First-principles data

Calculations on Zr₄Co₃Ir (Pmmm) with r²SCAN yield a shear modulus of 64.5 GPa, a modulus of elasticity in tension of 169 GPa, a Poisson's ratio of 0.31, a mass per unit volume of 9.00 g/cm^3, a hydrostatic bulk modulus of 151 GPa and an A^U of 0.05. Calculations on BaSrAu4 (P6/mmm) with r²SCAN yield a shear modulus of 18.5 GPa, a modulus of elasticity in tension of 50.0 GPa, a Poisson's ratio of 0.35, a mass per unit volume of 10.4 g/cm^3, a hydrostatic bulk modulus of 49.3 GPa and an A^U of 0.68. With r²SCAN, we obtain for La₄PtIn (F-43m) a calculated band-gap energy (incl. SOC) of 0.00 eV. With r²SCAN+SOC, we obtain for Sr₂Pd(OH)₈ (P2₁/c) a valence-band spin-splitting energy of 0.00 meV, a spin-splitting parameter α of the valence band of 0.00 eV Å, an energy separation of the spin-split conduction bands of 0.00 meV and a coefficient α of the linear-in-k spin splitting in the conduction band of 0.00 eV Å. With r²SCAN, we obtain for RuPdZnGa (F-43m) a DOS within ~0.4 eV of E_F of 0.340 states/eV per atom. With r²SCAN, we obtain for KZn₄(BO₃)₃ (P2/c) a unit-cell edge length a of 6.900 angstrom, a cell parameter along the b axis of 4.995 angstrom and a lattice parameter c of 12.519 angstrom. With GGA-PBEsol, we obtain for ScMoV₄ (F-43m) a calculated E_g of 0.0 eV. With r²SCAN, we obtain for TiNb3Al8 (P4/mmm) a mass per unit volume of 4.69 g/cm^3, a formation energy ΔE_cp relative to the most competing phases of 24 meV per atom, a cohesion energy of 4.83 eV per atom and an electronic DOS g(E_F) of 0.26 per eV per atom.